Calculated properties

GGA-PBEsol run on trigonal HfSi2CGe2 in P3m1 finished: conventional cell volume (Z = 1) = 96.85 Å³, volume per atom = 16.14 Å³
r2SCAN meta-GGA run on CsCl-type ZrRh finished: conventional cell volume = 35.27 Å³, number of formula units Z = 1
BLYP run on hexagonal CsBrF2 in P6_3/mmc (remark: doubtful: it relaxed to a cell whose proportions differ from the given one's by over 8%) finished: conventional cell volume = 269.8 Å³, number of atoms in the cell = 8
r2SCAN meta-GGA run on tetragonal HgF in I4/mmm finished: conventional cell volume = 147.8 Å³, number of atoms in the cell = 8
r²SCAN+D3(BJ) run on monoclinic In4PbGe3Te4 in Pm finished: conventional cell volume = 393.8 Å³, number of formula units Z = 1
GGA-PBEsol run on monoclinic In4Ga2P3As3 in Cm finished: conventional cell volume (Z = 2) = 598.1 Å³
r²SCAN+rVV10 run on orthorhombic SrCdSnSe4 in Ama2 finished: conventional cell volume = 815.4 Å³, number of formula units Z = 4, volume per atom = 29.12 Å³
HSE06 hybrid DFT run on hexagonal YRh3Al2 in P6/mmm finished: conventional cell volume (6 atoms) = 99.59 Å³
GGA-PBEsol run on trigonal Ga2AlN3 in P3m1 finished: conventional cell volume = 66.53 Å³, number of formula units Z = 1
r2SCAN meta-GGA run on tetragonal NiMnF4 in I4_1md finished: conventional cell volume = 287.5 Å³, number of atoms in the cell = 24
r²SCAN+U+rVV10 run on monoclinic CsTlMnCl4 in P2_1/m finished: conventional cell volume (14 atoms) = 428.3 Å³
DFT-LDA run on monoclinic RbKTl2Br3Cl in Pm finished: conventional cell volume = 265.5 Å³, number of formula units Z = 1
MEAM (force field) run on tetragonal CrNi5 in P4/mmm finished: conventional cell volume = 66.54 Å³, number of atoms in the cell = 6, volume per atom = 11.09 Å³
GGA-PBE run on TiZr2NbSi4 in Pmmm finished: conventional cell volume = 133.5 Å³, number of formula units Z = 1
r²SCAN+rVV10 run on monoclinic SiBrF3 in P2_1 finished: conventional cell volume (10 atoms) = 186.9 Å³
GGA-PBEsol run on orthorhombic ScBN2 in Pmc2_1 finished: conventional cell volume = 75.89 Å³, number of atoms in the cell = 8, volume per atom = 9.486 Å³
rev-vdW-DF2 run on orthorhombic Nb3Pd in Cmmm finished: conventional cell volume (8 atoms) = 137.2 Å³
r2SCAN meta-GGA run on cubic CrAl10 in Fd-3m finished: conventional cell volume = 2904 Å³, number of atoms in the cell = 176
PBE+U run on In2NiFeF7 in Imm2 finished: conventional cell volume = 690.4 Å³, number of atoms in the cell = 44, volume per atom = 15.69 Å³
MACE-MPA-0 (machine-learned potential) run on rhombohedral ZnHgSTe in R3m finished: conventional cell volume (hexagonal axes) = 339.1 Å³, number of formula units Z = 3
GGA-PBEsol run on orthorhombic LiCu2F5 in Cmcm finished: conventional cell volume (32 atoms) = 383.4 Å³
r2SCAN meta-GGA run on rhombohedral AlH3 in R-3c finished: conventional cell volume (hexagonal axes) = 198.5 Å³, number of atoms in the cell = 24, volume per atom = 8.271 Å³
PET-OMat-S (machine-learned potential) run on cubic Ti3Ge in Pm-3n finished: conventional cell volume = 128.4 Å³, number of formula units Z = 2, volume per atom = 16.05 Å³
GGA-PBE run on hexagonal ZrWN2 in P-6 finished: conventional cell volume (Z = 3) = 142.5 Å³, volume per atom = 11.87 Å³